Compound, Symmetry, Case, Method, Result
Zr2PdMn3Al2, P3m1, non-spin-polarized, DFT (PBEsol), density of states within about 0.2 eV of the Fermi level 1.089 states/eV per atom; energy relative to the ferromagnetic start 16.95 meV per Mn atom
Ba3SiO5 (tribarium silicate), I4/mcm, "neutral vacancy on the Ba sublattice, Wyckoff position 8h (0.18, 0.68, 0), in the Ba-rich limit", r2SCAN meta-GGA, unrelaxed formation energy 8.42 eV